Simulation summary

TiMnI5 [No. 12]
functional: r2SCAN+U+rVV10
remark: the magnetic order is undecided
largest atomic moment: 4.60 μB
magnetisation: 0.28 T
lead of parallel spins over the best other order: 0.0 meV per magnetic atom

ordered Ba0.5Sr0.5Cd2As2 [No. 12]
functional: DFT-PBE
shear modulus (Hill average): 26.44 GPa
Young's modulus (Hill average): 66.51 GPa
highest zone-centre vibration of the computed cell: 169.0 cm⁻¹
energy of mixing from BaCd2As2 and SrCd2As2 in the P-3m1 structure: 4.160 meV/atom
Poisson's ratio (Hill average): 0.258
longitudinal speed of sound in a polycrystal: 3.702 km/s